Calculated properties

| crystal | space group | system | method | remark | result |
|---|---|---|---|---|---|
| BiCuOSe(102) surface | No. 129 | outermost layer CuO, subsurface Se | r2SCAN | - | surface relaxation Δz of the outer O atoms (relative to the slab center, outward positive) -0.18 Å; surface relaxation Δz of the outer Cu atoms (relative to the slab center, outward positive) -0.72 Å |
| fluorite-type CoSi2 | No. 225 | at 300 K | r2SCAN | - | median phonon mean free path for heat conduction 22 nm; v_median of heat-carrying phonons 4.0 km/s; κ-weighted median phonon relaxation time 4.9 ps |
| CuAu3ZnGa | No. 11 | - | r2SCAN | - | C_abs/V of a small sphere in water (400–700 nm) 16 μm²/μm³; C_abs/V of a small sphere in water (700–1350 nm) 2.6 μm²/μm³ |
| amorphous HfAl2O5 | - | interstitial Cu | HSE06 | this method failed its lab check; a learned potential made the glass; the carrier often lies away from the defect | site-to-site standard deviation of the ε(+3/+2) transition level relative to the valence band maximum 0.34 eV; site-to-site standard deviation of the ε(+1/0) transition level relative to the valence band maximum 0.26 eV; site-to-site standard deviation of the ε(0/-1) transition level relative to the valence band maximum 0.47 eV |
| orthorhombic MgTi2O5 (001)/chalcopyrite-type CuPN2 (110) heterojunction | - | - | r2SCAN+rVV10 with HSE06 band edges | - | valence band step from CuPN2 to MgTi2O5 -1.86 eV; conduction band step from CuPN2 to MgTi2O5 -0.69 eV |
| Cu2CdGeTe3Se | No. 8 | Zr-on-Cu substitution | r2SCAN+rVV10, against HSE06's band edges | - | deepest defect transition level, from the nearer of the VBM and CBM 0.18 eV; defect luminescence band maximum 0.35 eV; classical barrier for nonradiative carrier capture 0.25 eV |
| Ga5AlN2Sb4 | No. 156 | - | r2SCAN | - | density of states within about 0.4 eV of the Fermi energy 0.132 states/eV per atom |
| Cs3Li2CeCl9 | No. 164 | - | r2SCAN+rVV10 shifted to the HSE06 gap | - | calculated blueshift of the absorption onset from the bandgap 0.24 eV; direct optical absorption onset E_onset at 10 μm⁻¹ 3.24 eV; direct absorption coefficient at 589 nm 0.00 per μm; theoretical maximum power conversion efficiency of a 0.5 μm thick solar cell from direct absorption 9.6 % |
| SrNb2O4 | No. 57 | - | r2SCAN + SOC | - | undoped Seebeck coefficient at 900 K 76 μV K⁻¹ |
| matlockite-type PbBrF (001)/cuprite Cu2O (110) heterojunction | - | - | r2SCAN+rVV10 with HSE06 band edges | - | valence band step from Cu2O to PbBrF -2.84 eV; conduction band step from Cu2O to PbBrF -1.53 eV |
| Y2Zr3Rh2 | No. 12 | - | r2SCAN | - | CIE L* 79; CIE a* 1; CIELAB b* 6; chroma C* 6 |
| tetragonal Y2BiO2 (101)/rhombohedral Al4C3 (0001) interface | - | - | r2SCAN+rVV10 | - | shortest nearest-neighbour distance across the interface 1.87 Å; interface dipole barrier -0.537 eV |
| Hf2Ta4W7 | No. 166 | - | r2SCAN | - | total magnetic moment per atom 0.0 μB per atom |
| Ca2V2O7 | No. 2 | - | r2SCAN | - | total magnetic moment per atom 0.0 μB per atom |
| Cu11Al9 | P2/m | - | r2SCAN | - | enthalpy of formation -0.2 eV atom⁻¹ |
| interface between Hf5Si3 and Si (001) | - | - | r2SCAN with HSE06 band edges | - | Schottky barrier Φn 0.266 eV; Schottky barrier Φp 0.853 eV |
| Ca4SiP | No. 123 | - | r2SCAN | - | visible light transmittance of a 10 nm film 54 %; hyperbolic bandwidth 0.00 eV; mean imaginary part of the interband dielectric function from 800 to 2500 nm 0.39 |
| TiW2 | No. 164 | - | r2SCAN | - | principal EFG component Vzz at the Ti site 1.32 ×10²¹ V/m²; electric field gradient asymmetry η at the titanium nucleus 0.04; modulus of the titanium nuclear quadrupole coupling e²Qq/h 7.91 MHz; Ti NQR frequency ν_NQR (highest line) 1.69 MHz; principal EFG component Vzz at the W site -2.26 ×10²¹ V/m²; electric field gradient asymmetry η at the tungsten nucleus 0.25 |
| Lu3BiIn4Te6Se2 | No. 166 | - | r2SCAN | without spin-orbit coupling | calculated VBM–CBM gap 0.1 eV |
| Rb2TbScTe4 | P2/m | Rb vacancy, site 1a at 0 0 0 | DD-RSH-CAM | further charges may be stable; 4f levels left out | acceptor ionization energy (0/−1) 0.10 eV; (0/−1) level's depth below the conduction band minimum 2.00 eV |
| C10H15Cl2CrO | No. 2 | - | r2SCAN+rVV10 | - | electron occupation of the 3d subshell per chromium atom 4.3; occupied Cr 3d band centre relative to the VBM -3.18 eV; electron occupation of the 1s subshell per hydrogen atom 0.7; occupied H 1s band centre relative to the VBM -4.92 eV; electron occupation of the 2p subshell per carbon atom 2.9; occupied C 2p band centre relative to the VBM -4.88 eV |
| Y4AuTeS2 | P2/m | - | r2SCAN | - | interband part of Im ε(ω) at a photon energy of 0.5 eV 36; interband part of Im ε(ω) at a photon energy of 0.75 eV 30; interband part of Im ε(ω) at a photon energy of 1 eV 29; interband part of Im ε(ω) at a photon energy of 1.25 eV 20; interband part of Im ε(ω) at a photon energy of 1.5 eV 15; interband part of Im ε(ω) at a photon energy of 2 eV 7.7 |
| Au6ZnCu | P4/mmm | - | r2SCAN | - | mass density 16.58 g/cc; average nearest-neighbor distance 2.836 Å; average distance between Cu and its 12 nearest neighbours 2.848 Å; average distance between Zn and its 12 nearest neighbours 2.857 Å |
| Ca2AuP | No. 225 | - | r2SCAN | - | dE_g/dP -19.7 meV/GPa; calculated hydrostatic deformation potential of the gap (dE_g/dlnV) 1.16 eV; bulk modulus under hydrostatic loading 58.7 GPa |
| Ag3AuCl8 | No. 12 | - | HSE06 | - | highest Ag on-site moment magnitude within atom-centered spheres 0.40 Bohr magnetons; highest Cl on-site moment magnitude within atom-centered spheres 0.25 Bohr magnetons |
| ZnGa2Te2S2 | P1 | electrons | r2SCAN + SOC | - | 300 K Seebeck coefficient when doped to 1e+18 carriers per cubic centimeter -394 μV K⁻¹; 300 K Seebeck coefficient when doped to 1e+19 carriers per cubic centimeter -213 μV K⁻¹; 300 K Seebeck coefficient when doped to 1e+20 carriers per cubic centimeter -98 μV K⁻¹; 300 K Seebeck coefficient when doped to 1e+21 carriers per cubic centimeter -41 μV K⁻¹ |
| Cs4Hg3ZnIn2Ga2Te12 | No. 15 | temperature: 300 | Boltzmann equation in r2SCAN | - | Tr(κL)/3 at 300 K from DFT (r2SCAN) and the Boltzmann transport equation 0.23 W/m·K; r2SCAN BTE phonon thermal conductivity κph in the direction of poorest heat conduction at 300 K 0.16 W/m·K; κL,max/κL,min at 300 K (r2SCAN, BTE) 1.69; average frequency-normalised phonon broadening at 300 K at the r2SCAN level 6.1 %; relative coherence contribution to the lattice thermal conductivity at 300 K (r2SCAN) 49 % |
| Mg4Nb2O9 | No. 150 | P321 order with 50% unlike pairs | PBEsol | - | calculated direct gap Eg,dir 0.163 eV |
| WMo2Cr | P4/mmm | - | r2SCAN | without LO-TO splitting | maximum zone-center phonon frequency (no LO-TO splitting) 271 cm-1 |
| Ca2IrAl3 | R-3m | - | r2SCAN | - | hyperbolic bandwidth 0.00 eV; mean imaginary part of the interband dielectric function from 800 to 2500 nm 35 |
| VPt12Sn3 | No. 123 | 119Sn Mössbauer spectroscopy | r2SCAN | - | average isomer shift relative to CaSnO3 or SnO2 1.40 mm/s |
| amorphous SnO2 | - | N on O's site, mean over sites | HSE06 | this method missed its lab check; a learned potential made the glass; often inside a band | vertical defect level above Ev, charge state 0 to -1 2.86 eV; vertical trap depth below the conduction band edge for q = 0 → -1 -0.55 eV |